{"formula": "NiMn3Y2", "sg": "P6_3/mmc", "xc": "r2SCAN", "unit cell volume (Z = 2) [Å³]": 221.0}
{"formula": "V9Ti2Re", "sg": "Cmmm", "xc": "PBEsol", "unit-cell volume [Å³]": 325.6, "number of atoms in the cell": 24}
{"formula": "NiLa2P", "sg": "Pnma", "xc": "SevenNet-0 (machine-learned potential)", "cell volume [Å³]": 382.4, "number of formula units Z": 4}
{"formula": "NiRu3GeSi3", "sg": "Pm", "xc": "r2SCAN", "unit cell volume [Å³]": 107.4, "number of atoms in the cell": 8}